First-principles data

1. SnSiO4 (Pnc2): rigid-ion Morse (force field) (remark: doubtful: it relaxed to a cell whose proportions differ from the given one's by over 8%) volume of the conventional unit cell 126.3 Å³, number of formula units Z 2
2. Nb8In (I4/mmm): PET-OMAD-S (machine-learned potential) conventional cell volume 324.3 Å³, number of formula units Z 2
3. Hg2SeS (P-4m2): r2SCAN+rVV10 unit cell volume 109.0 Å³, number of formula units Z 1
4. TiNiPdAu (I-4m2): DFT-r2SCAN volume of the conventional unit cell (8 atoms) 114.9 Å³
5. wurtzite CdO (P63mc): DFT-r2SCAN volume of the conventional unit cell (Z = 2) 65.00 Å³, volume per atom 16.25 Å³
6. Cu5GaSe6 (Fmm2): DFT-r2SCAN unit cell volume 1985 Å³, number of atoms in the cell 96
7. Li2BaCaP2 (P-3m1): PET-MAD-S 1.6+D3(BJ) (machine-learned potential) unit cell volume 129.3 Å³, number of atoms in the cell 6
8. Na3ScF2Cl4 (I4/mmm): DFT-PBE volume of the conventional unit cell 612.9 Å³, number of formula units Z 2
9. Be4IrGa (F-43m): PET-OMAD-S (machine-learned potential) volume of the unit cell 228.9 Å³, number of formula units Z 4
10. HfZrNbN3 (Imm2): PET-OMAD-S (machine-learned potential) unit cell volume (12 atoms) 134.7 Å³
11. Ba2IrNiO6 (Fm-3m): r2SCAN+rVV10 unit-cell volume (40 atoms) 512.5 Å³, volume per atom 12.81 Å³
12. BaIrRh (Imma): DFT-r2SCAN unit cell volume (12 atoms) 243.7 Å³, volume per atom 20.30 Å³
13. Ta2H (R3): DFT-r2SCAN conventional cell volume (hexagonal axes) 466.2 Å³, number of formula units Z 12
14. LiNiAl2 (Fm-3m): DFT-r2SCAN cell volume V 198.9 Å³, number of atoms in the cell 16
15. KZnAs (P6_3/mmc): r2SCAN+rVV10 unit cell volume (6 atoms) 154.1 Å³
16. In2PdAu3Sn3 (P3m1): DFT-PBEsol unit cell volume 205.2 Å³, number of atoms in the cell 9, volume per atom 22.80 Å³